[r2SCAN] tetragonal Pt5SnSb [P4/mmm]: volume of the unit cell (7 atoms) = 123.4 Å³
[r2SCAN] V3N [P6322]: volume of the unit cell (Z = 2) = 90.87 Å³, volume per atom = 11.36 Å³
[r2SCAN] tetragonal ordered PbS0.2Se0.6Te0.2 [I4mm]: volume of the unit cell = 607.5 Å³, number of atoms in the cell = 20
[r2SCAN] rhombohedral NiPd2Sn4 [R-3m]: volume of the unit cell (hexagonal axes) = 424.6 Å³, number of formula units Z = 3
[r2SCAN] hexagonal AuCoSe2 [P63/mmc]: volume of the unit cell (8 atoms) = 157.7 Å³, volume per atom = 19.71 Å³
[PET-OMat-S (machine-learned potential)] tetragonal LaRu2Si2N [I4/mmm]: volume of the unit cell = 194.8 Å³, number of atoms in the cell = 12, volume per atom = 16.24 Å³
[PET-OMat-S+D3(BJ) (machine-learned potential)] monoclinic GaGeTe [C2/m]: volume of the unit cell (12 atoms) = 331.8 Å³, volume per atom = 27.65 Å³
[PBEsol] rhombohedral ordered In0.125Ga0.5Al0.375Sb [R3m]: volume of the unit cell (hexagonal axes) = 1417 Å³, number of atoms in the cell = 48, volume per atom = 29.52 Å³